Computed values

Formula  Symmetry  System  observed  Theory  Result
Si2 Ti1 W1  #31  -  -  PBEsol+DMFT  Sommerfeld coefficient γ 3.872 mJ/(mol K²)
Al1 Fe2 Ga1  #139  -  -  r²SCAN  E_hull 80 meV atom⁻¹; cohesive energy (E_coh) 4.05 eV/atom; DOS at the Fermi level 0.38 per eV per atom; Sommerfeld parameter γ from the bare DOS at EF 3.60 mJ/(mol K²); crystallographic density Dx 6.73 g cm⁻³
Hf3Zr3CrBi2  P-62m  -  -  r²SCAN  cohesive energy (E_coh) 5.16 eV/atom; DOS at the Fermi level 0.68 per eV per atom; Sommerfeld parameter γ from the bare DOS at EF 14.49 mJ/(mol K²); crystallographic density Dx 10.53 g cm⁻³; ΔEf with SOC -0.232 eV/atom
WC-type molybdenum mononitride (MoN)  #187  sheared by +1.2% between the [11-20] and [0001] axes  -  PBEsol+DMFT  Sommerfeld coefficient γ 3.010 mJ/(mol K²)
MoAl  Fd-3m  -  -  PBEsol+DMFT  Sommerfeld coefficient γ 1.408 mJ/(mol K²)
Ta1 Ti2  #2  -  -  r²SCAN  E_hull 71 meV atom⁻¹; cohesive energy (E_coh) 5.71 eV/atom; DOS at the Fermi level 1.21 per eV per atom; Sommerfeld parameter γ from the bare DOS at EF 8.55 mJ/(mol K²); crystallographic density Dx 8.70 g cm⁻³; ΔEf with SOC 0.064 eV/atom
BiAsO4  I41/a  -  BiAsO4 (phase not stated): heat capacity = 121.12 J/(mol K) (298.15 K), standard entropy = 168.07 J/(mol K) (298.15 K)  PET-OMAD-S (machine-learned potential)  minimum optical phonon frequency ω_min at the Γ point (imaginary modes negative) 80.16 1/cm; directionally averaged linear coefficient of thermal expansion (CTE) at 300 K 9.682 ×10⁻⁶ K⁻¹; Gruneisen gamma at 300 K 1.505; constant-pressure heat capacity at 300 K 117.48 J/(mol K); entropy S at T = 298.15 K 134.58 J/(mol K)
C-type lutetium pyrosilicate (Lu2Si2O7)  -  -  -  r²SCAN  vibrational entropy at 50 K 14 J/(mol K); vibrational entropy at 100 K 51 J/(mol K); vibrational entropy at 200 K 126 J/(mol K); vibrational entropy at 298 K 192 J/(mol K); vibrational entropy at 600 K 345 J/(mol K); vibrational entropy at 1000 K 474 J/(mol K)